DFT results

Q: What does PET-OMAD-S (machine-learned potential) give for SrLaPd4As4 (space group Cmmm)?
A: The unit-cell volume is 384.9 Å³ and the number of atoms in the cell is 20.

Q: What does r2SCAN meta-GGA give for Co5Zn2AlB2 (space group P4/mbm)?
A: The unit-cell volume (Z = 2) is 201.4 Å³.

Q: What does r2SCAN meta-GGA give for Ra2BaTiO5 (space group Ima2)?
A: The unit-cell volume (36 atoms) is 669.6 Å³.

Q: What does BLYP give for V2AlC MAX phase (space group P63/mmc)?
A: The unit-cell volume is 99.36 Å³ and the number of atoms in the cell is 8.